Simulation summary

ZnPbHg6Se8 (#6) was studied in PET-OMat-S (machine-learned potential), where its volume of the conventional unit cell (16 atoms) equals 494.7 Å³ and its volume per atom equals 30.92 Å³.

CoTaO4 (#14) was studied in r2SCAN+rVV10, where its volume of the conventional unit cell (12 atoms) equals 122.3 Å³ and its volume per atom equals 10.19 Å³.

Within r2SCAN, HfPt5Sn2 (#139) is found to have a volume of the conventional unit cell (Z = 2) of 323.7 Å³.

Within r2SCAN, Ga2Al5P4As3 (#160) is found to have a volume of the conventional unit cell (hexagonal axes, Z = 3) of 901.5 Å³.

Within MACE-MPA-0 (machine-learned potential), SrPb2MgNb2O9 (#164) is found to have a volume of the conventional unit cell of 203.8 Å³ and a number of atoms in the cell of 15.

Within r2SCAN+rVV10, SnI2 (#12) is found to have a volume of the conventional unit cell (18 atoms) of 690.4 Å³.

LaNiGe2 (#62) was studied in r2SCAN, where its volume of the conventional unit cell equals 313.0 Å³, its number of atoms in the cell equals 16 and its volume per atom equals 19.56 Å³.

Within WC, NiAu3 (P4/mmm) is found to have a volume of the conventional unit cell of 61.72 Å³ and a number of formula units Z of 1.

TaV3Pt4 (Fmm2) was studied in PBEsol, where its volume of the conventional unit cell (Z = 4) equals 460.1 Å³.

Within MACE-MPA-0 (machine-learned potential), Ti2Pt2Pd2InAl (#115) (remark: doubtful: it relaxed to a cell whose proportions differ from the given one's by over 8%) is found to have a volume of the conventional unit cell of 127.8 Å³ and a number of formula units Z of 1.

In4AlN5 (#119) was studied in GFN1-xTB (tight binding), where its volume of the conventional unit cell equals 324.2 Å³ and its number of formula units Z equals 2.

Within r2SCAN, Co4Al3Fe (#229) is found to have a volume of the conventional unit cell of 180.5 Å³ and a number of atoms in the cell of 16.

Within r2SCAN-L, high-temperature Ru2Ge3 is found to have a volume of the conventional unit cell (Z = 4) of 310.2 Å³.

TiNbCl6 (#225) was studied in SevenNet-0 (machine-learned potential), where its volume of the conventional unit cell equals 921.9 Å³ and its number of formula units Z equals 4.

GaBP2 (#8) was studied in LDA, where its volume of the conventional unit cell equals 245.6 Å³ and its number of atoms in the cell equals 16.

Na2AgTlF6 (#146) was studied in r2SCAN, where its volume of the conventional unit cell (hexagonal axes) equals 445.2 Å³ and its number of atoms in the cell equals 30.

InGaPSb (#160) was studied in PET-MAD-S 1.6 (machine-learned potential), where its volume of the conventional unit cell (hexagonal axes) equals 654.9 Å³ and its number of formula units Z equals 6.

Within HSE06, Mg2SnSiN4 (I-42m) is found to have a volume of the conventional unit cell of 191.8 Å³ and a number of formula units Z of 2.

K4CrPtF12 (R-3m) was studied in PET-OMat-S (machine-learned potential), where its volume of the conventional unit cell (hexagonal axes, Z = 3) equals 903.1 Å³.

Within GFN1-xTB (tight binding), RuCo2Ni2Si10 (#166) is found to have a volume of the conventional unit cell (hexagonal axes, 45 atoms) of 659.3 Å³.

Within PET-OMat-S (machine-learned potential), La2MgCd (P4/mmm) is found to have a volume of the conventional unit cell (4 atoms) of 123.3 Å³.

Hf2ZrTiN4Br4 (#42) was studied in r2SCAN+D3(BJ), where its volume of the conventional unit cell (48 atoms) equals 979.4 Å³.

Pd7GaAs2Te2 (I4/mmm) was studied in r2SCAN, where its volume of the conventional unit cell equals 451.4 Å³, its number of formula units Z equals 2 and its volume per atom equals 18.81 Å³.

Within SevenNet-l3i5 (machine-learned potential), KO (#189) is found to have a volume of the conventional unit cell (12 atoms) of 226.9 Å³.

Within CHGNet 0.3.0 (machine-learned potential), MgZrTiO5 (#38) is found to have a volume of the conventional unit cell of 410.6 Å³ and a number of formula units Z of 4.

Within HSE06, SrSnSeTe (#25) is found to have a volume of the conventional unit cell of 134.4 Å³ and a number of atoms in the cell of 4.

spinel CdAl2S4 was studied in LDA, where its volume of the conventional unit cell (Z = 8) equals 1061 Å³ and its volume per atom equals 18.94 Å³.

Within r2SCAN, Cs2PdAs2 (#63) is found to have a volume of the conventional unit cell (20 atoms) of 689.2 Å³.

Within PBEsol, Zn5S2Se2Te (R3m) is found to have a volume of the conventional unit cell (hexagonal axes) of 663.2 Å³ and a number of atoms in the cell of 30.

Ni2AlAs (Pmn21) was studied in PET-OMat-S (machine-learned potential), where its volume of the conventional unit cell (8 atoms) equals 107.4 Å³.

Within r2SCAN+rVV10, C18H18O2 (#2) is found to have a volume of the conventional unit cell of 688.6 Å³, a number of atoms in the cell of 76 and a volume per atom of 9.060 Å³.

Within r2SCAN+U, at 300 K with vibrations, bunsenite (NiO) is found to have a volume of the conventional unit cell (Z = 4) of 74.16 Å³.